| Formula | Symmetry | Theory | Volume per atom [Å3/atom] |
|---|---|---|---|
| Hf$_5$Mn$_4$Zn | P4/mmm | DFT (r2SCAN) | 17.1 |